Computed values

| formula | symmetry | system | method | remark | donor energy level below the bottom of the conduction band [eV] | energy separation between the deepest defect level and the nearest band edge [eV] |
|---|---|---|---|---|---|---|
| 1T-TiS2 | P-3m1 | Zn(i) defect | a hydrogen-like model (on r2SCAN+rVV10's band mass) | a hydrogen-like estimate | 0.00 | 0.01 |